{"compound": "Ir7V", "space_group": "Fm-3m, cubic", "method": "r2SCAN meta-GGA", "electronic density of states N(EF) with SO coupling [per eV per atom]": 0.65, "E_coh (SOC) [eV per atom]": 6.43}
{"compound": "PtCe2Si2", "space_group": "C2/m, monoclinic", "method": "r2SCAN meta-GGA", "electronic density of states N(EF) with SO coupling [per eV per atom]": 0.94}
{"compound": "GaZn2PtCa", "space_group": "Imm2, orthorhombic", "method": "r2SCAN meta-GGA", "electronic density of states N(EF) with SO coupling [per eV per atom]": 0.44}
{"compound": "Rb3CaPu2S6", "space_group": "C2/m", "method": "r²SCAN+rVV10", "electronic density of states N(EF) with SO coupling [per eV per atom]": 0.56}
{"compound": "SnPd9Sc2", "space_group": "P4/mmm, tetragonal", "method": "r2SCAN meta-GGA", "electronic density of states N(EF) with SO coupling [per eV per atom]": 0.48}
{"compound": "Pu3NaCl8", "space_group": "R-3m, rhombohedral", "method": "r²SCAN+rVV10", "electronic density of states N(EF) with SO coupling [per eV per atom]": 0.93}
{"compound": "PtAsP", "space_group": "P21/c", "method": "r2SCAN meta-GGA", "electronic density of states N(EF) with SO coupling [per eV per atom]": 0.03}
{"compound": "BaMg2Au3", "space_group": "Cmcm", "method": "r2SCAN meta-GGA", "electronic density of states N(EF) with SO coupling [per eV per atom]": 0.41}
{"compound": "Pd4TiHf2Sb4", "space_group": "Pm, monoclinic", "method": "r2SCAN meta-GGA", "electronic density of states N(EF) with SO coupling [per eV per atom]": 0.17}
{"compound": "W2Mo3", "space_group": "I4/mmm", "method": "r2SCAN meta-GGA", "electronic density of states N(EF) with SO coupling [per eV per atom]": 0.47}
{"compound": "SrFeTa2N4", "space_group": "Cmcm", "method": "r2SCAN meta-GGA", "electronic density of states N(EF) with SO coupling [per eV per atom]": 0.13}
{"compound": "Ga2ZnIr4Fe", "space_group": "P4/mmm, tetragonal", "method": "r2SCAN meta-GGA", "electronic density of states N(EF) with SO coupling [per eV per atom]": 0.18}
{"compound": "La2Pt8Sb", "space_group": "Amm2", "method": "r2SCAN meta-GGA", "electronic density of states N(EF) with SO coupling [per eV per atom]": 0.49}
{"compound": "Sr4Sn2N", "space_group": "I41/amd", "method": "r2SCAN meta-GGA", "electronic density of states N(EF) with SO coupling [per eV per atom]": 0.37}
{"compound": "ZnHf2", "space_group": "I4/mmm, tetragonal", "method": "r2SCAN meta-GGA", "electronic density of states N(EF) with SO coupling [per eV per atom]": 0.68, "E_coh (SOC) [eV per atom]": 4.71}
{"compound": "SnGaSe3", "space_group": "Cmc21, orthorhombic", "method": "r²SCAN+rVV10", "electronic density of states N(EF) with SO coupling [per eV per atom]": 0.25}
{"compound": "Tl3CrSb2Te6", "space_group": "C2/m", "method": "r²SCAN+rVV10", "electronic density of states N(EF) with SO coupling [per eV per atom]": 0.05}
{"compound": "Fe3VTa2", "space_group": "R-3m, rhombohedral", "method": "r2SCAN meta-GGA", "electronic density of states N(EF) with SO coupling [per eV per atom]": 0.78, "E_coh (SOC) [eV per atom]": 5.71}
{"compound": "Zn2Ir4Sr3", "space_group": "C2/m, monoclinic", "method": "r2SCAN meta-GGA", "electronic density of states N(EF) with SO coupling [per eV per atom]": 0.56}
{"compound": "Au8La2Ca", "space_group": "C2/m, monoclinic", "method": "r2SCAN meta-GGA", "electronic density of states N(EF) with SO coupling [per eV per atom]": 0.28}
{"compound": "FePt2Cu", "space_group": "R-3m", "method": "r2SCAN meta-GGA", "electronic density of states N(EF) with SO coupling [per eV per atom]": 0.58, "E_coh (SOC) [eV per atom]": 4.89}
{"compound": "CrTi4Sb2", "space_group": "I4/mcm, tetragonal", "method": "r2SCAN meta-GGA", "electronic density of states N(EF) with SO coupling [per eV per atom]": 0.25}
{"compound": "La2AuSn8", "space_group": "P4/mmm", "method": "r2SCAN meta-GGA", "electronic density of states N(EF) with SO coupling [per eV per atom]": 0.50}
{"compound": "Au2AgBa3", "space_group": "Cmmm, orthorhombic", "method": "r2SCAN meta-GGA", "electronic density of states N(EF) with SO coupling [per eV per atom]": 0.81}
{"compound": "Cu2ThSi2", "space_group": "I4/mmm, tetragonal", "method": "r2SCAN meta-GGA", "electronic density of states N(EF) with SO coupling [per eV per atom]": 0.26}
{"compound": "Sc2ZrPt", "space_group": "Cmcm", "method": "r2SCAN meta-GGA", "electronic density of states N(EF) with SO coupling [per eV per atom]": 1.17, "E_coh (SOC) [eV per atom]": 5.36}
{"compound": "IrAg2KBr8", "space_group": "P-1, triclinic", "method": "r²SCAN+rVV10", "electronic density of states N(EF) with SO coupling [per eV per atom]": 0.51}
{"compound": "SnZr3CN", "space_group": "P-3m1, trigonal", "method": "r2SCAN meta-GGA", "electronic density of states N(EF) with SO coupling [per eV per atom]": 0.22}
{"compound": "GaLi2NaSb2", "space_group": "Pmc21, orthorhombic", "method": "r2SCAN meta-GGA", "electronic density of states N(EF) with SO coupling [per eV per atom]": 0.01}
{"compound": "AlIrCaSr", "space_group": "R3m, rhombohedral", "method": "r²SCAN+rVV10", "electronic density of states N(EF) with SO coupling [per eV per atom]": 0.59}
{"compound": "BaTiIr", "space_group": "P4/nmm", "method": "r2SCAN meta-GGA", "electronic density of states N(EF) with SO coupling [per eV per atom]": 1.26}